Computed values

Q: What does HSE06 give for a neutral silver vacancy defect in Hf2AgZn2 in P4/mbm (30-atom cell)?
A: The near-Fermi-level density of states (DOS, window half-width ≈ 0.4 eV) is 0.461 states/eV per atom.

Task: estimate the MACE-MPA-0 (machine-learned potential) result for NbIrSn in F-43m (-1.6% biaxial strain in the (001) plane).
Answer: energy relative to the unstrained structure 7.086 meV per atom and mean biaxial stress (tension positive) -3.463 GPa